InW$_{2}$O$_{6}$ [Ima2] by r2SCAN => largest atomic moment 0.28 μB, magnetisation 0.00 T, lead of parallel spins over the best other order -5 meV per magnetic atom
MgZn$_{2}$N$_{2}$ [P$\bar{3}$m1] by PBEsol => magnetic moment 0.00 μB per atom
Sc$_{2}$HfN$_{3}$ [P$\bar{3}$m1] by r²SCAN+rVV10 => formation energy -2.23 eV per atom
CrVN$_{2}$ [P6$_{3}$/mmc] by r2SCAN => density 6.27 g/cm³, energy above competing phases 65 meV/atom, cohesive energy 5.48 eV/atom, states at Fermi level 0.09 per eV per atom
Rb$_{2}$Te$_{3}$ [Pnma], H at an interstitial site ($\mathrm{H_{i}}$), in the growth that favours it most by r²SCAN+rVV10 with HSE06 band edges => formation energy with Fermi level in mid gap 1.47 eV
Zr$_{3}$TiN$_{5}$ [Cmc2$_{1}$] by r2SCAN => magnetic moment 0.00 μB per atom
LiSrCuO$_{2}$ [P2/c] by r2SCAN => hole mass (along c) 0.64 m_e, hole mass (along b) 0.96 m_e, hole mass (normal to the bc plane) 2.6 m_e
PdSeO$_{3}$ [P2$_{1}$/m], at 600 K by r²SCAN+rVV10 => median speed (heat carriers along the best direction) 1.8 km/s, median lifetime (heat carriers along the best direction) 7.5 ps